DFT results

## orthorhombic MgAg₃Au (No. 63)
r²SCAN results
mean Bader charge (Mg): 1.60 e
mean Bader charge (Ag): -0.20 e
mean Bader charge (Au): -1.00 e

## rhombohedral Mg₂Zr₂Pt₃ (No. 160)
r²SCAN results
mean Bader charge (Mg): 1.57 e
mean Bader charge (Zr): 1.75 e
mean Bader charge (Pt): -2.21 e

## Pb2PtO6 (Pnnm)
r²SCAN results
mean Bader charge (Pb): 2.11 e
mean Bader charge (Pt): 1.73 e
mean Bader charge (O): -0.99 e

## rhombohedral Sc₂Zr₂Ir₃ (No. 166)
r²SCAN results
mean Bader charge (Sc): 1.56 e
mean Bader charge (Zr): 1.71 e
mean Bader charge (Ir): -2.18 e

## Zr13Ru2 (P-1)
r²SCAN results
mean Bader charge (Zr): 0.38 e
mean Bader charge (Ru): -2.49 e

## tetragonal K₂UMoO₆ (No. 139)
r²SCAN+U results
mean Bader charge (K): 0.85 e
mean Bader charge (U): 2.98 e
mean Bader charge (Mo): 2.43 e
mean Bader charge (O): -1.18 e

## trigonal PtAlIrO₆ (No. 163)
r²SCAN results
mean Bader charge (Pt): 1.74 e
mean Bader charge (Al): 2.59 e
mean Bader charge (Ir): 2.01 e
mean Bader charge (O): -1.06 e

## SnGe3Se4 (Pmn21)
r²SCAN+rVV10 results
mean Bader charge (Sn): 0.89 e
mean Bader charge (Ge): 0.67 e
mean Bader charge (Se): -0.73 e

## Ba2Rh5As4 (Fmmm)
r²SCAN results
mean Bader charge (Ba): 1.31 e
mean Bader charge (Rh): -0.34 e
mean Bader charge (As): -0.23 e

## monoclinic Cs₆Br₅Cl (No. 12)
r²SCAN+rVV10 results
mean Bader charge (Cs): 0.84 e
mean Bader charge (Br): -0.83 e
mean Bader charge (Cl): -0.86 e

## tetragonal BaCu₅ZnP₂ (No. 123)
r²SCAN results
mean Bader charge (Ba): 1.36 e
mean Bader charge (Cu): 0.08 e
mean Bader charge (Zn): 0.18 e
mean Bader charge (P): -0.96 e

## orthorhombic La₂ZnGe₃ (No. 69)
r²SCAN results
mean Bader charge (La): 1.42 e
mean Bader charge (Zn): -0.29 e
mean Bader charge (Ge): -0.85 e

## tetragonal Ba₂ErCu₃O₆ (No. 123)
r²SCAN+U results
mean Bader charge (Ba): 1.53 e
mean Bader charge (Er): 2.21 e
mean Bader charge (Cu): 0.86 e
mean Bader charge (O): -1.31 e

## triclinic AgC₄NH₃I (No. 2)
r²SCAN+rVV10 results
mean Bader charge (Ag): 0.39 e
mean Bader charge (C): 0.26 e
mean Bader charge (N): -1.30 e
mean Bader charge (H): 0.09 e
mean Bader charge (I): -0.42 e

## Fe3Ni4Pt4 (Immm)
r²SCAN results
mean Bader charge (Fe): 0.75 e
mean Bader charge (Ni): 0.16 e
mean Bader charge (Pt): -0.72 e

## hexagonal Ti₃CoAl₃Si₂ (No. 189)
r²SCAN results
mean Bader charge (Ti): 1.28 e
mean Bader charge (Co): -3.61 e
mean Bader charge (Al): 1.61 e
mean Bader charge (Si): -2.54 e

## Ca2Ir3PtSn4 (P-4m2)
r²SCAN results
mean Bader charge (Ca): 1.47 e
mean Bader charge (Ir): -1.37 e
mean Bader charge (Pt): -0.97 e
mean Bader charge (Sn): 0.54 e

## rhombohedral Sr₂CaPd₈Pt (No. 166)
r²SCAN results
mean Bader charge (Sr): 1.35 e
mean Bader charge (Ca): 1.47 e
mean Bader charge (Pd): -0.41 e
mean Bader charge (Pt): -0.87 e

## Ag4Au3Ge (Immm)
r²SCAN results
mean Bader charge (Ag): 0.14 e
mean Bader charge (Au): -0.27 e
mean Bader charge (Ge): 0.27 e

## tetragonal MgCd₃Te₄ (No. 121)
r²SCAN+rVV10 results
mean Bader charge (Mg): 1.60 e
mean Bader charge (Cd): 0.61 e
mean Bader charge (Te): -0.86 e

## orthorhombic CrRh₆Al₅ (No. 71)
r²SCAN results
mean Bader charge (Cr): 0.93 e
mean Bader charge (Rh): -1.86 e
mean Bader charge (Al): 2.05 e

## rhombohedral Si₃H (No. 166)
r²SCAN+rVV10 results
mean Bader charge (Si): 0.22 e
mean Bader charge (H): -0.66 e

## orthorhombic FeCo₇ (No. 65)
r²SCAN results
mean Bader charge (Fe): 0.29 e
mean Bader charge (Co): -0.04 e

## monoclinic Y₄CoAg (No. 15)
r²SCAN results
mean Bader charge (Y): 1.16 e
mean Bader charge (Co): -2.36 e
mean Bader charge (Ag): -2.29 e